Q: What does r2SCAN meta-GGA give for BaAg2Au3 in Cmcm, orthorhombic?
A: The unit cell volume (Z = 4) is 569.8 Å³ and the volume per atom is 23.74 Å³.

Q: What does r2SCAN+rVV10 give for Ti2NbAl in Cmcm, orthorhombic?
A: The volume of the conventional unit cell (16 atoms) is 266.1 Å³ and the volume per atom is 16.63 Å³.